First-principles data

MS-B86bl predicts that MgIn₂Se₄ in P4̄2m has an effective mass of electrons of 0.17 m0.

r²SCAN predicts that Ag₆Ga₄Al₂Se₉S₃ in P1 has an effective mass of electrons of 0.15 m0.

r2SCAN+rVV10 predicts that TlLaI in R3̄m has an effective mass of electrons of 0.67 m0.

r²SCAN predicts that ZnSnO₃ in R32 has an effective mass of electrons of 0.22 m0.